At the r2SCAN+rVV10 level, Ag₄Hg₃Sn₂Se₉ (space group P1) shows a unit cell volume of 496.6 Å³ and a number of formula units Z of 1.
According to r2SCAN+rVV10, Cs₂PbSnI₆ (space group Fm-3m) has a unit cell volume (40 atoms) of 1919 Å³.
At the r²SCAN level, Na2Ag2GeO4 (space group Pban) shows a unit cell volume of 310.5 Å³ and a number of formula units Z of 2.
At the PET-OMat-S (machine-learned potential) level, Ag4Cd2Si2Se7S (space group Pm) shows a unit cell volume of 416.2 Å³ and a number of formula units Z of 1.
According to PET-OMat-S (machine-learned potential), Zr₃WN₄ (space group Pmm2) has a unit cell volume (Z = 1) of 92.29 Å³ and a volume per atom of 11.54 Å³.
At the PET-OMAD-S (machine-learned potential) level, Bi₃Sb (space group R3m) shows a unit cell volume (hexagonal axes) of 399.1 Å³ and a number of formula units Z of 3.
According to HISS+SOC, Mg3Ir2ZnSi2 (space group P3m1) has a unit cell volume of 126.7 Å³ and a number of formula units Z of 1.
According to PET-OMat-S (machine-learned potential), VCo₃Zn₂ (space group P4/mmm) has a unit cell volume of 71.11 Å³, a number of atoms in the cell of 6 and a volume per atom of 11.85 Å³.
At the r²SCAN level, Zn₂AlO₂N (space group Cmc2₁) shows a unit cell volume of 271.0 Å³ and a number of atoms in the cell of 24.
At the GGA-PBEsol level, Ni2GaGe (space group P63/mmc) shows a unit cell volume of 102.1 Å³ and a number of formula units Z of 2.
According to LDA, BeTe (space group F-43m) has a unit cell volume of 171.3 Å³, a number of atoms in the cell of 8 and a volume per atom of 21.41 Å³.
According to r2SCAN+D3(BJ)-ATM, SnAgAuInBi (space group P3m1) has a unit cell volume (10 atoms) of 281.5 Å³.
At the r²SCAN level, CuAgAu₄ (space group Cmmm) shows a unit cell volume of 200.8 Å³ and a number of formula units Z of 2.
At the r²SCAN level, YNi2AsN (space group Cmcm) shows a unit cell volume of 269.0 Å³ and a number of atoms in the cell of 20.
According to BLYP, Ti4CdC2P (space group P-6m2) has a unit cell volume of 116.4 Å³ and a number of formula units Z of 1.
At the GGA-PBEsol level, La₄CuInO₈ (space group C2/m) shows a unit cell volume (Z = 2) of 411.5 Å³ and a volume per atom of 14.70 Å³.
At the r²SCAN level, Sc₆Ni₁₃Pt₃Si₇ (space group R3m) shows a unit cell volume (hexagonal axes) of 1143 Å³, a number of formula units Z of 3 and a volume per atom of 13.14 Å³.
According to PBE+D3(BJ), ordered SnS₁.₅Se₀.₅ (space group Pmc2₁) has a unit cell volume of 281.2 Å³ and a number of atoms in the cell of 12.
At the PET-OMat-S+D3(BJ) (machine-learned potential) level, MgHg2Cl6 (space group C2/m) shows a unit cell volume of 449.4 Å³ and a number of formula units Z of 2.
According to r²SCAN, Zn₃TiO₅ (space group P-3c1) has a unit cell volume of 616.1 Å³, a number of atoms in the cell of 54 and a volume per atom of 11.41 Å³.
According to r2SCAN-L, Ta₄Al (space group I4/m) has a unit cell volume (10 atoms) of 178.8 Å³.
At the r²SCAN level, LaYPS (space group R3m) shows a unit cell volume (hexagonal axes, 12 atoms) of 291.8 Å³ and a volume per atom of 24.32 Å³.
According to r²SCAN, SmAuSb₂ (space group P4/nmm) has a unit cell volume (Z = 2) of 199.5 Å³.
According to MACE-MPA-0+D3(BJ) (machine-learned potential), AgCu₃O₂ (space group R-3m) has a unit cell volume (hexagonal axes) of 250.6 Å³ and a number of formula units Z of 3.